Computed values

HSE06 predicts that triclinic C10H22MnN4O16P4 (P-1) (at p = 2.5 GPa) has a net magnetization of 0.1 μB per atom.

r²SCAN+U predicts that trigonal K3CaNi2F9 (P-3m1) has an electron effective mass m* of 22.00 m_0.

r2SCAN gives Fe2Ni5Si (Pbam) a nearest-neighbour bond length d(Ni–Si) of 2.39 Å and a nearest-neighbour bond length d(Fe–Ni) of 2.45 Å.

PET-OMAD-S (machine-learned potential) gives ScInSe3 (P21/m) a lowest zone-centre optic mode frequency (negative when imaginary) of 31.70 cm^-1.

r²SCAN+rVV10 predicts that the rhombohedral RbSmS2(0001)/rhombohedral Bi2GeTe4(0001) interface has a work of separation of 0.22 J m⁻² and a shortest nearest-neighbour distance across the interface of 3.81 Å.

r2SCAN gives monoclinic β-molybdic oxide a Mo 4d orbital occupancy per atom of 3.3, a band center ε_4d − E_VBM of occupied Mo states of -4.20 eV, an O 2p orbital occupancy per atom of 4.7 and a band center ε_2p − E_VBM of occupied O states of -2.52 eV.

r2SCAN predicts that monoclinic Sr3(BO3)2 (strontium orthoborate) (C2/m) has a bulk-to-shear modulus ratio of 2.68, a compressional wave velocity of 5.56 km/s, a sound velocity v_T (shear mode) of 2.78 km/s, a mean sound velocity v_m of 3.11 km/s, a Θ_D of 391 K and a lower limit of lattice thermal conductivity of 1.1 W/m-K.

r2SCAN gives tetragonal Ta2Ir2GaSb (I-42d) a largest longitudinal component of the piezoelectric stress tensor in any direction of 0.45 C m⁻², a maximum longitudinal piezoelectric coefficient d_33* of 2.4 pC/N, a largest piezoelectric shear constant d of 4.2 pC/N, an unsigned hydrostatic piezo coefficient d_h of 0.0 pC/N, a largest longitudinal piezoelectric voltage constant of 10.6 mV m/N and a largest squared thickness coupling factor of 0.3 %.

r²SCAN+U gives trigonal Ba2FeNbO6 (barium ferroniobate) (P-3m1) a G of 74.0 GPa, a Young modulus of 189 GPa, a Poisson ratio of 0.28, a density of 6.23 g/cm3, a bulk modulus (K) of 143 GPa and an A^U of 0.17.

r²SCAN+rVV10 with HSE06 band edges predicts that cubic NaBr(100) grown on tetragonal AlInAs2(001) [zincblende (100)] has a VBO (NaBr − AlInAs2) of -2.98 eV and a CBO (NaBr − AlInAs2) of 0.96 eV.

r2SCAN gives rhombohedral Ce5Fe2B6 (R-3m) a Ce 5d orbital occupancy per atom of 2.4, an occupied Ce 5d band center relative to the Fermi level of -1.92 eV, a Ce 4f orbital occupancy per atom of 1.1, an occupied Ce 4f band center relative to the Fermi level of -0.57 eV, a Fe 3d orbital occupancy per atom of 6.7 and an occupied Fe 3d band center relative to the Fermi level of -2.23 eV.

r2SCAN gives Y2CTe (P63/mmc) an electric field gradient V_zz at Y of 1.46 ×10²¹ V/m², an Y-site field-gradient asymmetry parameter of 0.00, an electric field gradient V_zz at C of 0.31 ×10²¹ V/m², a C-site field-gradient asymmetry parameter of 0.00, an electric field gradient V_zz at Te of 10.5 ×10²¹ V/m² and a Te-site field-gradient asymmetry parameter of 0.00.